{"compound": "Co4MgTe2Se3", "space_group": "P1", "method": "PBEsol+SOC", "remark": "another spin order may be lower", "total spin moment [μB per formula unit]": 1.93}
{"compound": "SnZrPo", "space_group": "P4/nmm", "method": "r²SCAN", "total spin moment [μB per formula unit]": 0.00}
{"compound": "ZrNbO4F", "space_group": "P2221", "method": "r²SCAN", "total spin moment [μB per formula unit]": 0.00}
{"compound": "In4Ti2Zr", "space_group": "I4/mmm", "method": "r²SCAN", "total spin moment [μB per formula unit]": 1.42}
{"compound": "Mn2LaSi2", "space_group": "I4/mmm", "method": "GGA-PBE", "total spin moment [μB per formula unit]": 0.00}
{"compound": "PdFe2", "space_group": "Immm", "method": "r²SCAN", "total spin moment [μB per formula unit]": 6.4}
{"compound": "NbLi2KO4", "space_group": "P21/m", "method": "r²SCAN", "total spin moment [μB per formula unit]": 0.00}
{"compound": "Mo2Cs3Cl9", "space_group": "R3m", "method": "r2SCAN+U", "total spin moment [μB per formula unit]": 0.00}
{"compound": "HfSc3C2", "space_group": "R-3m", "method": "r²SCAN", "total spin moment [μB per formula unit]": 0.00}
{"compound": "Sb2Te", "space_group": "P21/m", "method": "rev-vdW-DF2", "total spin moment [μB per formula unit]": 0.00}
{"compound": "PbPd2Sc", "space_group": "Fm-3m", "method": "r²SCAN", "total spin moment [μB per formula unit]": 0.00}
{"compound": "Hg2PbF4", "space_group": "P4/nmm", "method": "r²SCAN", "total spin moment [μB per formula unit]": 0.00}